Cs<sub>2</sub>PbF<sub>2</sub>Cl<sub>2</sub> in I4/mmm by DFT-PBEsol -> cell volume 407.4 Å³, number of formula units Z 2, volume per atom 29.10 Å³